SrMgP3O2N5 (P21/c), Li on Sr's site
functional: r²SCAN with HSE06 band edges
remark: further charges may be stable
(0/-) defect level above the top of the valence band: 1.05 eV
(0/-) defect level below the bottom of the conduction band: 4.56 eV

cubic ordered Ga0.25Al0.75As (No. 215), Al vacancy (VAl)
functional: HSE06
(2-/3-) defect level above the top of the valence band: 1.30 eV
(2-/3-) defect level below the bottom of the conduction band: 0.60 eV

monoclinic SrYF5 (No. 15), O substitutional on F (OF), site multiplicity 4, Wyckoff letter e, coordinates 0 0.88 0.25
functional: HSE06
(0/-) defect level above the top of the valence band: 4.08 eV
(0/-) defect level below the bottom of the conduction band: 5.41 eV

non-crystalline Y40O60 (at.%), Au substitutional on Y (AuY), site average
functional: HSE06
remark: this method failed its lab check; a learned potential made the glass; the carrier often lies away from the defect
(+/0) defect level above the top of the valence band: 0.98 eV
(+/0) defect level below the bottom of the conduction band: 4.22 eV